Within r²SCAN+rVV10 with HSE06 band edges, substitutional nitrogen on the selenium site (N_Se) in In₂Te₂Se (Cc, no. 9) is found to have a (+1/+2) double donor level above the valence band of 0.26 eV, a (+1/+2) double donor level below the conduction band of 1.43 eV, a (0/+1) donor level above the valence band of 0.37 eV, a (0/+1) donor level below the conduction band of 1.32 eV, a (-1/0) acceptor level above the valence band of 0.64 eV and a (-1/0) acceptor level below the conduction band of 1.04 eV. Within r²SCAN with HSE06 band edges, substitutional nitrogen on the oxygen site (N_O) in Mg₃TeO₆ (R3̄, no. 148) (Wyck. 18f, x/a = 0.03, y/b = 0.19, z/c = 0.88) is found to have a (0/+1) donor level above the valence band of 1.42 eV, a (0/+1) donor level below the conduction band of 3.68 eV, a (-1/0) acceptor level above the valence band of 2.75 eV and a (-1/0) acceptor level below the conduction band of 2.35 eV. A vacancy–vacancy defect pair (V_O–V_Si) in α-quartz SiO₂ was studied in r2SCAN, where its (-1/0) acceptor level above the valence band equals 2.62 eV. N on Te's site in HgCdTe2 (P-4m2) was studied in r²SCAN+rVV10 with HSE06 band edges, where its (-1/0) acceptor level above the valence band equals 0.02 eV and its (-1/0) acceptor level below the conduction band equals 0.70 eV.